Calculated properties

formula, symmetry, method, result
intermetallic Ba12Rh2Au5, "C2/m, no. 12", r2SCAN meta-GGA, energy above hull 47 meV/atom; cohesive energy 3.24 eV/atom; states at Fermi level 0.63 per eV per atom; unenhanced Sommerfeld coefficient 28.1 mJ/(mol K²); density 5.71 g/cm³; formation energy with spin-orbit coupling -0.470 eV/atom
ordered Hf0.5Ti1.5Fe, "P4/mmm, no. 123", r2SCAN meta-GGA, energy above hull 67 meV/atom; cohesive energy 5.05 eV/atom; states at Fermi level 0.89 per eV per atom; unenhanced Sommerfeld coefficient 6.27 mJ/(mol K²); density 7.80 g/cm³; formation energy with spin-orbit coupling -0.092 eV/atom
titanium vanadium carbide (Ti2VC3), "Immm, no. 71", PBEsol+DMFT at 600 K with a fixed double counting, "magnetic ions' share of the states at the poorer edge of the gap by DMFT, taken as 0 if there is no gap or a wide band sets it 0.00 %; electronic heat capacity coefficient by DMFT 5.58 mJ/(mol K²)"
Pt4Si, Cmmm, "a learned potential, harmonic, at constant volume, on a structure that the potential relaxed and DFT didn't", harmonic heat capacity at 298 K by a learned potential 116.5 J/(mol K)